Computed values

When SrNi2B2 in Cmcm is calculated with r2SCAN, the unscreened intraband plasma energy is 2.32 eV, the minimum unscreened ħω_p over polarizations is 0.95 eV, the ħω of the lowest plasmon is 9.26 eV, the solar absorptance α_s (opaque) is 60 %, the visible light transmittance of a 10 nm film is 27 % and the width of the hyperbolic frequency range is 0.43 eV. When ZrIrPdGa in F-43m is calculated with r2SCAN, the unscreened intraband plasma energy is 4.57 eV, the ħω of the lowest plasmon is 14.78 eV, the solar absorptance α_s (opaque) is 47 %, the visible light transmittance of a 10 nm film is 35 % and the average interband contribution to Im(ε) in the 800–2500 nm range is 34. When Ta3NbOs2 in Cmmm is calculated with r2SCAN, the unscreened intraband plasma energy is 4.26 eV, the minimum unscreened ħω_p over polarizations is 3.90 eV, the ħω of the lowest plasmon is 15.80 eV, the solar absorptance α_s (opaque) is 40 %, the visible light transmittance of a 10 nm film is 13 % and the width of the hyperbolic frequency range is 0.00 eV. We ran r2SCAN on CaIn6 in P4/nbm and found that its unscreened intraband plasma energy is 4.13 eV, its minimum unscreened ħω_p over polarizations is 3.54 eV, its ħω of the lowest plasmon is 11.12 eV, its Q_LSP (−ε′/ε″) at 633 nm is 0.31, its solar absorptance α_s (opaque) is 30 % and its visible light transmittance of a 10 nm film is 12 %. We ran r2SCAN on TiCu3Ga in Cmcm and found that its unscreened intraband plasma energy is 3.92 eV, its minimum unscreened ħω_p over polarizations is 3.22 eV, its ħω of the lowest plasmon is 14.78 eV, its solar absorptance α_s (opaque) is 47 %, its visible light transmittance of a 10 nm film is 30 % and its width of the hyperbolic frequency range is 0.00 eV. We ran r2SCAN on γ-brass Pt2Zn11 and found that its unscreened intraband plasma energy is 4.70 eV, its ħω of the lowest plasmon is 13.98 eV, its Q_LSP (−ε′/ε″) at 633 nm is 0.13, its solar absorptance α_s (opaque) is 36 %, its visible light transmittance of a 10 nm film is 11 % and its average interband contribution to Im(ε) in the 800–2500 nm range is 30. We ran r2SCAN on La2Pd6Sb3 in P-62m and found that its unscreened intraband plasma energy is 2.55 eV, its ħω of the lowest plasmon is 12.24 eV, its Q_LSP (−ε′/ε″) at 633 nm is 0.05, its solar absorptance α_s (opaque) is 45 %, its visible light transmittance of a 10 nm film is 28 % and its width of the hyperbolic frequency range is 0.00 eV. We ran r2SCAN on Li4Pt3Si in R32 and found that its unscreened intraband plasma energy is 3.09 eV, its ħω of the lowest plasmon is 13.49 eV, its solar absorptance α_s (opaque) is 46 %, its visible light transmittance of a 10 nm film is 29 %, its width of the hyperbolic frequency range is 0.00 eV and its average interband contribution to Im(ε) in the 800–2500 nm range is 31. When CaAgAu4 in F-43m is calculated with r2SCAN, the unscreened intraband plasma energy is 4.94 eV, the ħω of the lowest plasmon is 8.37 eV, the Q_LSP (−ε′/ε″) at 633 nm is 0.72, the solar absorptance α_s (opaque) is 33 %, the visible light transmittance of a 10 nm film is 33 % and the average interband contribution to Im(ε) in the 800–2500 nm range is 36. When Ca2AuGa3Al4 in P-4m2 is calculated with r2SCAN, the unscreened intraband plasma energy is 4.47 eV, the minimum unscreened ħω_p over polarizations is 1.84 eV, the ħω of the lowest plasmon is 13.49 eV, the solar absorptance α_s (opaque) is 40 %, the visible light transmittance of a 10 nm film is 15 % and the width of the hyperbolic frequency range is 0.40 eV. We ran r2SCAN on MgTiZn2 in Fm-3m and found that its unscreened intraband plasma energy is 3.80 eV, its ħω of the lowest plasmon is 13.60 eV, its solar absorptance α_s (opaque) is 45 %, its visible light transmittance of a 10 nm film is 27 % and its average interband contribution to Im(ε) in the 800–2500 nm range is 35. When Ag3Au4Ge in I4/mmm is calculated with r2SCAN, the unscreened intraband plasma energy is 6.22 eV, the minimum unscreened ħω_p over polarizations is 5.47 eV, the Q_LSP (−ε′/ε″) at 633 nm is 0.90, the solar absorptance α_s (opaque) is 26 %, the visible light transmittance of a 10 nm film is 26 % and the width of the hyperbolic frequency range is 0.00 eV. When BaMgAs2 in I4/mmm is calculated with r2SCAN+rVV10, the unscreened intraband plasma energy is 3.86 eV, the minimum unscreened ħω_p over polarizations is 0.11 eV, the ħω of the lowest plasmon is 2.02 eV, the spectral width of the transmission window above the plasmon is 0.32 eV, the solar absorptance α_s (opaque) is 52 % and the visible light transmittance of a 10 nm film is 80 %. When MgAu3Al in Pmmm is calculated with r2SCAN, the unscreened intraband plasma energy is 7.23 eV, the minimum unscreened ħω_p over polarizations is 6.79 eV, the ħω of the lowest plasmon is 14.71 eV, the Q_LSP (−ε′/ε″) at 633 nm is 1.3, the solar absorptance α_s (opaque) is 20 % and the visible light transmittance of a 10 nm film is 26 %. When SrRhPtSn2 in P4/nmm is calculated with r2SCAN, the unscreened intraband plasma energy is 3.89 eV, the minimum unscreened ħω_p over polarizations is 2.96 eV, the ħω of the lowest plasmon is 12.45 eV, the Q_LSP (−ε′/ε″) at 633 nm is 0.70, the solar absorptance α_s (opaque) is 38 % and the visible light transmittance of a 10 nm film is 35 %. When LaIr4Ge2 in P42/mnm is calculated with r2SCAN, the unscreened intraband plasma energy is 3.11 eV, the minimum unscreened ħω_p over polarizations is 2.74 eV, the ħω of the lowest plasmon is 15.68 eV, the solar absorptance α_s (opaque) is 46 %, the visible light transmittance of a 10 nm film is 17 % and the width of the hyperbolic frequency range is 0.00 eV.